Calculated properties

## ZnMgIn$_2$Si$_2$N$_6$ in P1, superlattice with a 2 + 2 repeat
r²SCAN+D4 results
remark: doubtful
harmonic average of the effective mass of holes over crystal directions: 0.954 m₀